Calculated properties

compound  space group  method  result
V$_2$Nb$_2$CaO$_{11}$  R-3m  PBE+U  unit-cell volume (hexagonal axes, 48 atoms) 721.0 Å³
AlGa$_2$As$_3$  I-4m2  SevenNet-0 (machine-learned potential)  cell volume V 284.4 Å³; number of atoms in the cell 12
HgTe (mercury telluride)  C2/c  r2SCAN  cell volume (32 atoms) 1071 Å³
CaRuO$_3$ (calcium ruthenium trioxide)  P6$_3$22  r2SCAN  unit cell volume 133.4 Å³; number of formula units Z 2
V3SCl7  P3m1  r2SCAN+rVV10  cell volume 234.3 Å³; number of formula units Z 1; volume per atom 21.30 Å³
ordered Ga$_{0.5}$In$_{1.5}$O$_3$  R3  MACE-MPA-0 (machine-learned potential)  conventional cell volume (hexagonal axes) 370.1 Å³; number of atoms in the cell 30
LaPdBi2  P4/nmm  r2SCAN  cell volume V 221.0 Å³; number of atoms in the cell 8; volume per atom 27.62 Å³
Zn$_2$TiZr$_3$N$_2$  Pm  r2SCAN  unit cell volume 121.5 Å³; number of atoms in the cell 8; volume per atom 15.19 Å³